{"formula": "orthorhombic La2AgBiS5", "sg": "#62", "xc": "r2SCAN meta-GGA", "average vibrational frequency of the silver atoms [1/cm]": 67, "average vibrational frequency of the lanthanum atoms [1/cm]": 102, "average vibrational frequency of the bismuth atoms [1/cm]": 80, "average vibrational frequency of the sulfur atoms [1/cm]": 210}
{"formula": "monoclinic Ga2CrMoO6", "sg": "#15", "xc": "r²SCAN+U", "average vibrational frequency of the gallium atoms [1/cm]": 254, "average vibrational frequency of the chromium atoms [1/cm]": 309, "average vibrational frequency of the molybdenum atoms [1/cm]": 228, "average vibrational frequency of the oxygen atoms [1/cm]": 486}
{"formula": "triclinic CoVO3", "sg": "#2", "xc": "r²SCAN+U", "average vibrational frequency of the cobalt atoms [1/cm]": 204, "average vibrational frequency of the vanadium atoms [1/cm]": 313, "average vibrational frequency of the oxygen atoms [1/cm]": 445}
{"formula": "NbFe6Ge6", "sg": "P6/mmm", "xc": "r2SCAN meta-GGA", "average vibrational frequency of the niobium atoms [1/cm]": 151, "average vibrational frequency of the iron atoms [1/cm]": 223, "average vibrational frequency of the germanium atoms [1/cm]": 171}
{"formula": "triclinic ZnS2O7", "sg": "#2", "xc": "r2SCAN meta-GGA", "average vibrational frequency of the zinc atoms [1/cm]": 165, "average vibrational frequency of the sulfur atoms [1/cm]": 678, "average vibrational frequency of the oxygen atoms [1/cm]": 522}
{"formula": "Lu3ScO6", "sg": "R-3", "xc": "r2SCAN meta-GGA", "average vibrational frequency of the lutetium atoms [1/cm]": 144, "average vibrational frequency of the scandium atoms [1/cm]": 299, "average vibrational frequency of the oxygen atoms [1/cm]": 427}
{"formula": "monoclinic BaTaF7", "sg": "#11", "xc": "r2SCAN meta-GGA", "average vibrational frequency of the barium atoms [1/cm]": 100, "average vibrational frequency of the tantalum atoms [1/cm]": 197, "average vibrational frequency of the fluorine atoms [1/cm]": 314}
{"formula": "Ba(OCN)I", "sg": "Pnma", "xc": "r2SCAN meta-GGA", "average vibrational frequency of the barium atoms [1/cm]": 83, "average vibrational frequency of the carbon atoms [1/cm]": 867, "average vibrational frequency of the oxygen atoms [1/cm]": 454, "average vibrational frequency of the nitrogen atoms [1/cm]": 548, "average vibrational frequency of the iodine atoms [1/cm]": 66}
{"formula": "rhombohedral K3MnCrO8", "sg": "#160", "xc": "r2SCAN meta-GGA", "average vibrational frequency of the potassium atoms [1/cm]": 120, "average vibrational frequency of the manganese atoms [1/cm]": 443, "average vibrational frequency of the chromium atoms [1/cm]": 442, "average vibrational frequency of the oxygen atoms [1/cm]": 421}
{"formula": "orthorhombic SrSnS3", "sg": "#63", "xc": "r2SCAN meta-GGA", "average vibrational frequency of the strontium atoms [1/cm]": 114, "average vibrational frequency of the tin atoms [1/cm]": 131, "average vibrational frequency of the sulfur atoms [1/cm]": 221}
{"formula": "La3YSc4O12", "sg": "Pm", "xc": "r2SCAN meta-GGA", "average vibrational frequency of the lanthanum atoms [1/cm]": 131, "average vibrational frequency of the yttrium atoms [1/cm]": 162, "average vibrational frequency of the scandium atoms [1/cm]": 299, "average vibrational frequency of the oxygen atoms [1/cm]": 383}
{"formula": "monoclinic ordered YAgSe0.5S1.5", "sg": "#8", "xc": "r2SCAN meta-GGA", "average vibrational frequency of the silver atoms [1/cm]": 73, "average vibrational frequency of the yttrium atoms [1/cm]": 134, "average vibrational frequency of the selenium atoms [1/cm]": 143, "average vibrational frequency of the sulfur atoms [1/cm]": 224}
{"formula": "cubic Ni2TaGa", "sg": "#225", "xc": "r2SCAN meta-GGA", "average vibrational frequency of the nickel atoms [1/cm]": 141, "average vibrational frequency of the tantalum atoms [1/cm]": 130, "average vibrational frequency of the gallium atoms [1/cm]": 175}
{"formula": "monoclinic Mg2HfO4", "sg": "#12", "xc": "r2SCAN meta-GGA", "average vibrational frequency of the magnesium atoms [1/cm]": 357, "average vibrational frequency of the hafnium atoms [1/cm]": 154, "average vibrational frequency of the oxygen atoms [1/cm]": 452}
{"formula": "tetragonal CaBi2O6", "sg": "#136", "xc": "r2SCAN meta-GGA", "phonon band centre [1/cm]": 317, "ΘD from the first moment of the phonon DOS [K]": 609, "largest phonon band gap [1/cm]": 50, "phonon zero-point energy EZP [meV atom⁻¹]": 59.0, "specific heat cv at 298 K [kJ/(kg K)]": 0.324}
{"formula": "monoclinic Cs2H2P2O7", "sg": "#15", "xc": "r2SCAN meta-GGA", "average vibrational frequency of the cesium atoms [1/cm]": 58, "average vibrational frequency of the hydrogen atoms [1/cm]": 1575, "average vibrational frequency of the phosphorus atoms [1/cm]": 622, "average vibrational frequency of the oxygen atoms [1/cm]": 491}